* BaSO3 (P21/m): r2SCAN+rVV10 volumetric mass density 4.51 g/cm³, decomposition energy (negative if stable) 86 meV/atom, crystal binding energy relative to isolated atoms 5.19 eV/atom; vs experiment: density 4.44 g/cm³
* Sc4Hf3O12 (P-1, no. 2): GGA-PBE volumetric mass density 6.68 g/cm³, decomposition energy (negative if stable) 25 meV/atom, crystal binding energy relative to isolated atoms 7.34 eV/atom
* BH (Fmmm): r²SCAN volumetric mass density 1.36 g/cm³, decomposition energy (negative if stable) 264 meV/atom, crystal binding energy relative to isolated atoms 4.10 eV/atom, D(EF) 0.07 per eV per atom
* K4Sc2Si2O9 (C2, no. 5): r²SCAN volumetric mass density 2.47 g/cm³, crystal binding energy relative to isolated atoms 5.56 eV/atom
* MnFeNbO6 (R3, no. 146): r2SCAN+U volumetric mass density 4.87 g/cm³, decomposition energy (negative if stable) 72 meV/atom
* lead metastannate (PbSnO3) (R-3, no. 148): r²SCAN volumetric mass density 7.13 g/cm³, decomposition energy (negative if stable) 20 meV/atom, crystal binding energy relative to isolated atoms 4.54 eV/atom; vs experiment: PbSnO3 (phase not stated): density 8.1 g/cm³
* Ca3Ag3Sb2P (P-62m, no. 189): r²SCAN volumetric mass density 5.68 g/cm³, decomposition energy (negative if stable) 33 meV/atom, crystal binding energy relative to isolated atoms 3.39 eV/atom, D(EF) 0.00 per eV per atom
* LiMgPdPt (F-43m, no. 216): r²SCAN volumetric mass density 9.70 g/cm³, decomposition energy (negative if stable) 15 meV/atom, crystal binding energy relative to isolated atoms 3.94 eV/atom, D(EF) 0.19 per eV per atom
* Lu2Ir6B (P4/mmm): r²SCAN volumetric mass density 18.55 g/cm³, crystal binding energy relative to isolated atoms 7.08 eV/atom, D(EF) 0.54 per eV per atom
* Li3PrAs2 (P-3m1, no. 164): r²SCAN volumetric mass density 4.58 g/cm³, decomposition energy (negative if stable) -12 meV/atom
* Si (I41/a): GGA-PBE volumetric mass density 2.57 g/cm³, decomposition energy (negative if stable) 163 meV/atom, crystal binding energy relative to isolated atoms 4.39 eV/atom, D(EF) 0.05 per eV per atom; vs experiment: Si (Fd-3m): cohesive energy 450 kJ/mol, or 4.66 eV per atom (heat of vaporisation); Si (phase not stated): density 2.33 g/cm³ (77 K)
* ordered Zn0.75Hg0.25S (P-43m, no. 215): GGA-PBEsol volumetric mass density 5.273 g/cm³, avg. NN distance rNN 2.357 Å, cell length a 5.488 Å, mean interatomic distance between zinc and its 4 nearest neighbouring atoms 2.335 Å, mean interatomic distance between mercury and its 4 nearest neighbouring atoms 2.512 Å
* Sr2CaRhO6 (P21/c, no. 14): r²SCAN volumetric mass density 5.04 g/cm³, decomposition energy (negative if stable) -32 meV/atom, crystal binding energy relative to isolated atoms 5.05 eV/atom
* Li2Ag5In (I4/mmm, no. 139): r²SCAN volumetric mass density 8.10 g/cm³, crystal binding energy relative to isolated atoms 2.64 eV/atom, D(EF) 0.237 per eV per atom
* NiMn12Cl26 (P-3, no. 147): r2SCAN+U volumetric mass density 3.05 g/cm³, decomposition energy (negative if stable) 18 meV/atom
* HgCdO2 (C2/m): r2SCAN+D4 volumetric mass density 9.29 g/cm³, decomposition energy (negative if stable) -15 meV/atom